## Sr2LuAsO6 [C2/m]
DFT (PBEsol) results
cell volume (20 atoms): 252.1 Å³

## Y6Al2CN [P4/mmm]
DFT (LDA) results
volume of the conventional unit cell: 214.4 Å³
number of formula units Z: 1

## CuCo2Ni [P-6m2]
DFT (PBEsol) results
unit cell volume (Z = 1): 42.54 Å³

## PtCo3Si4 [R3]
DFT (r2SCAN) results
unit-cell volume (hexagonal axes): 275.6 Å³
number of formula units Z: 3

## ZnHfRuO6 [P2_12_12_1]
r2SCAN+rVV10 results
conventional cell volume: 399.6 Å³
number of atoms in the cell: 36

## Y3AgIr2 [P-3m1]
PET-OMAD-S (machine-learned potential) results
conventional cell volume (6 atoms): 121.8 Å³
volume per atom: 20.30 Å³

## Rb3TaCO8 [Cm]
PET-MAD-S 1.6 (machine-learned potential) results
unit cell volume (Z = 2): 451.2 Å³

## Ni2Sc2O7 [Fd-3m]
DFT (r2SCAN) results
unit cell volume: 843.9 Å³
number of atoms in the cell: 88

## ScZrMoO6 [P4_2nm]
r2SCAN+U results
unit-cell volume (Z = 2): 216.7 Å³
volume per atom: 12.04 Å³

## Hf3SnO8 [P-43m]
DFT (r2SCAN) results
cell volume V: 132.6 Å³
number of atoms in the cell: 12

## Ti3Se3S [P6_3/m]
DFT (r2SCAN) results
volume of the unit cell: 289.4 Å³
number of atoms in the cell: 14
volume per atom: 20.67 Å³

## Li18Ta17TcO36 [P3m1]
DFT (r2SCAN) results
cell volume V (72 atoms): 684.0 Å³

## SnPb2S3 [Immm]
DFT (PBEsol) results
unit cell volume: 300.3 Å³
number of atoms in the cell: 12

## Hf5Pd3 [P6_3/mcm]
DFT (r2SCAN) results
unit-cell volume: 309.3 Å³
number of formula units Z: 2

## Ca3PdO4 [Immm]
r2SCAN+rVV10 results
cell volume (Z = 2): 209.8 Å³

## GaAl5O9 [C2/m]
DFT (r2SCAN) results
unit cell volume (60 atoms): 574.8 Å³

## TaVMoRu [P4mm]
DFT (PBEsol) results
volume of the conventional unit cell: 59.10 Å³
number of formula units Z: 1

## Ta6CN2 [P-31m]
DFT (r2SCAN) results
cell volume V (9 atoms): 121.0 Å³

## Nb4B2SnSe [P-6m2]
DFT (r2SCAN) results
unit cell volume: 126.7 Å³
number of formula units Z: 1

## Mn2CrO6 [P-31m]
r2SCAN+U results
unit cell volume: 83.07 Å³
number of formula units Z: 1

## Mg2Co2Ga3 [C2/m]
PET-OMat-S (machine-learned potential) results
unit cell volume (14 atoms): 219.3 Å³

## ScInO3 [P63/mmc]
DFT (PBEsol) results
unit cell volume (10 atoms): 127.1 Å³

## AlB2-type CrB2 [P6/mmm]
DFT (PBE) results
cell volume (Z = 1): 23.07 Å³

## cesium tin iodide [Pnma]
HSE06+D3 results
remark: it relaxed far from the starting structure
cell volume (20 atoms): 885.0 Å³
volume per atom: 44.25 Å³